Crystal & Symmetry & Functional & Magnetic hardness parameter √(K/(μ₀M_s²)) & Spin contribution to the magnetization [T] \\
\hline
Fe$_{5}$NiRh$_{6}$ & Cmmm & r2SCAN + spin-orbit coupling & 0.32 & 1.75 \\